DFT results

* V2NbS6 in C2/m: r2SCAN+rVV10 electrons per atom (filled shells, Nb 4d) 3.9, electrons per atom (filled shells, V 3d) 3.7, band centre from the Fermi level (filled shells, V 3d) -2.79 eV, electrons per atom (filled shells, S 3p) 4.4, band centre from the Fermi level (filled shells, S 3p) -3.46 eV
* ZnRuHfSc in P4mm: DFT (r2SCAN) electrons per atom (filled shells, Sc 3d) 1.9, band centre from the Fermi level (filled shells, Sc 3d) -1.92 eV, electrons per atom (filled shells, Hf 5d) 3.2, band centre from the Fermi level (filled shells, Hf 5d) -2.48 eV, electrons per atom (filled shells, Ru 4d) 7.4, band centre from the Fermi level (filled shells, Ru 4d) -2.55 eV